Simulation summary

formula  symmetry  system  functional  result
monoclinic NaVOF4  #14  -  DFT-r2SCAN  volume per atom 13 Å³ per atom
Zn3TeSe2  Cc  -  r²SCAN+rVV10 and r²SCAN  strongest IR peak position 207 cm⁻¹; highest infrared intensity among the vibrational modes 187 km/mol; sum of IR intensities 984 km/mol; frequency of the highest polar LO mode 242 cm⁻¹
monoclinic KIr(PO4)2  #12  -  DFT-r2SCAN  average net Bader charge per K atom 0.91 e; average net Bader charge per Ir atom 2.20 e; average net Bader charge per P atom 3.85 e; average net Bader charge per O atom -1.35 e
monoclinic HfNbTa2C4  #10  -  DFT-HSE06  theoretical band-gap energy 0.0 eV
cubic ordered Sr0.5Ca0.5Sn2  #216  -  DFT-r2SCAN  average atomic basin volume of strontium from Bader analysis 22.0 Å³; average atomic basin volume of calcium from Bader analysis 17.7 Å³; average atomic basin volume of tin from Bader analysis 34.4 Å³
monoclinic Mg8RuZn2  #12  -  DFT-r2SCAN  spectral extent of optical hyperbolicity 0.00 eV; average imaginary part of the interband relative permittivity (800–2500 nm) 51
monoclinic RbPuTiCl6  #15  -  r²SCAN+U+rVV10  E above hull 52 meV per atom; volumetric mass density 3.43 g/cm3; SOC-corrected formation energy -2.167 eV per atom
tetragonal AuI (aurous iodide)  #138  (001) facet, I-terminated, with 2 Au beneath, from the bulk band edges  r²SCAN+rVV10  E_vac − E_VBM 5.0 eV